A (010)-oriented surface of monoclinic BaMoO3(SeO3) (P21/c) (terminated by half a plane of O, with O, Mo, half a plane of O and Se beneath, from the bulk band edges) was studied in HSE06, where its surface ionization energy equals 8.7 eV.
Within r²SCAN, SrMgPdGa (R3m) is found to have a states at the Fermi level of 0.43 per eV per atom.
hexagonal Ca2Mg2CuP3 (P63/mmc) (T/K = 600) was studied in r²SCAN, where its lattice thermal conductivity within one 100 nm grain (a) equals 2.5 W/(m K), its lattice thermal conductivity within one 100 nm grain (b) equals 2.5 W/(m K) and its lattice thermal conductivity within one 100 nm grain (c) equals 1.5 W/(m K).
Within r²SCAN, cubic TaTc (Pm-3m) (remark: metallic, and in good metals electrons carry most of the heat) is found to have a bulk over shear modulus of 1.92, a longitudinal sound speed of 5.65 km/s, a transverse sound speed of 3.13 km/s, a mean sound speed of 3.49 km/s, a Debye temperature of 413 K and a minimum lattice thermal conductivity of 1.0 W/(m K).